DFT results

At the r2SCAN+rVV10 level, hexagonal MnSb (101̄1) deposited on hexagonal MoTe₂ (0001) (remark: this method failed a lab check: work of separation) shows a work of separation W_sep of 0.64 J/m².
According to r2SCAN, SrGa₂P₂ (space group No. 10) has a D_calc of 4.29 g/cm^3, a formation energy ΔEcp relative to the most competing phases of -12 meV/atom and a cohesive energy Ec of 3.65 eV per atom.
According to r2SCAN and HSE06, SrCoOSe (space group No. 186) has a 11 component of the elastic stiffness tensor in Voigt notation of 114 GPa, a 12 component of the elastic stiffness tensor in Voigt notation of 53.0 GPa, a 13 component of the elastic stiffness tensor in Voigt notation of 41.2 GPa, a 33 component of the elastic stiffness tensor in Voigt notation of 85.1 GPa and a 44 component of the elastic stiffness tensor in Voigt notation of 33.6 GPa.
According to r2SCAN+rVV10 with HSE06 band edges, Hg vacancy in HgCd3Se4 (space group Pmn21) (remark: further charges may be stable) has a zero-phonon line for electron capture in charge state -1 of 0.49 eV, a lattice relaxation energy for electron capture by the -1 charge state of 0.40 eV, a ⟨ħω⟩ (e⁻ capture, initial q = -1) of 12 meV, a S (Huang–Rhys, lower bound) for e⁻ capture at q = -1 of 32.5 and a classical ΔEb for nonradiative electron capture at charge -1 of 0.00 eV.
According to r2SCAN+rVV10, a self-trapped electron in HgZn3Te4 (space group Pmn21) (remark: no self-trapped carrier was found) has a self-trapping energy of 0.00 eV.
According to r2SCAN+U, SrCaCuO₃ (space group No. 44) has a largest sphere-integrated spin magnetisation of 0.54 Bohr magnetons.
At the r2SCAN+rVV10 level, K₂PmBiSe₄ (space group No. 10) shows a volume of 30.0 A^3/atom.
At the r2SCAN+rVV10 with HSE06 band edges level, a silicon dopant on an aluminum site (Si_Al) in InAl₂Sb₃ (space group No. 9) (4a site (0.0, 0.42, 1.0), most favorable growth conditions for the defect) shows a defect formation enthalpy with the Fermi energy at midgap of 0.93 eV.
According to r2SCAN, ErZnGa (space group No. 186) has an absorption cross section per unit volume of a small sphere in water from 400 to 700 nm of 15 μm²/μm³ and an absorption cross section per unit volume of a small sphere in water from 700 to 1350 nm of 2.6 μm²/μm³.
At the r2SCAN level, SrGe₆N₈ (space group No. 44) shows a me* along a of 0.72 m0, an electron effective mass me* along the b direction of 0.83 m0 and a c-axis electron effective mass of 2.3 m0.
At the r2SCAN+rVV10 with HSE06 band edges level, a lithium-on-indium antisite defect (Li_In) in orthorhombic LiInSe₂ shows a zero-phonon line for electron capture in charge state -1 of 1.22 eV, a lattice relaxation energy for electron capture by the -1 charge state of 0.70 eV, a ⟨ħω⟩ (e⁻ capture, initial q = -1) of 24 meV, a S (Huang–Rhys, lower bound) for e⁻ capture at q = -1 of 29.2, a classical ΔEb for nonradiative electron capture at charge -1 of 0.10 eV and an emission peak energy for radiative electron capture in charge state -1 of 0.52 eV.
At the optB88-vdW level, Pd2AgCu2In (space group P-6m2) shows a DOS within ~0.2 eV of EF of 0.337 states/eV per atom.
At the r2SCAN+rVV10 with HSE06 band edges level, a nitrogen dopant on an oxygen site (N_O) in C₁₆H₁₂K₂O₆ (space group No. 14) (crystallographic site 4e, x/a = 0.42, y/b = 0.24, z/c = 0.42) shows a number of unpaired electrons in the 0 charge state of 1 and a number of unpaired electrons in the -1 charge state of 0.00.
According to HSE06, AuAgSn₄ (space group No. 10) has a heat of formation of 0.03 eV per atom.
According to r2SCAN with HSE06 band edges, a strontium-on-magnesium antisite defect (Sr_Mg) in tetragonal Sr₂MgMoO₆ (remark: further charges may be stable) has a zero-phonon line for electron capture in charge state +1 of 2.56 eV, a lattice relaxation energy for electron capture by the +1 charge state of 1.32 eV, a ⟨ħω⟩ (e⁻ capture, initial q = +1) of 56 meV, a S (Huang–Rhys, lower bound) for e⁻ capture at q = +1 of 23.4, a classical ΔEb for nonradiative electron capture at charge +1 of 0.29 eV and an emission peak energy for radiative electron capture in charge state +1 of 1.24 eV.
At the r2SCAN+rVV10 with HSE06 band edges level, a vacant gallium site (Va_Ga) in GaS (space group No. 187) (2h (1/3, 2/3, z) site with z = 0.42, growth conditions minimizing the defect formation energy) (remark: further charges may be stable) shows a defect formation enthalpy with the Fermi energy at midgap of 1.90 eV.